Simulation summary

According to r²SCAN+rVV10 with HSE06 band edges, ML InSe/Nb2CS2 (remark: this method failed a lab check: a barrier's change between two contacts, against spectra) has a φBn of 1.57 eV and a φBp of 0.842 eV.
According to r²SCAN with hybrid band edges, the interface between a-Ga2Hf2O7 and GaAs (remark: a learned potential made the glass; this method failed its lab check) has a conduction band offset (insulator relative to the semiconductor) of 1.384 eV and a valence band offset (barrier for holes) of 2.981 eV.